crystal; space group; method; remark; net moment [μB per formula unit]
MnVW4Se12; Amm2; r²SCAN+rVV10; -; 0.76
ZrFeZn5; P4/mmm; r2SCAN; another spin order may be lower; 2.36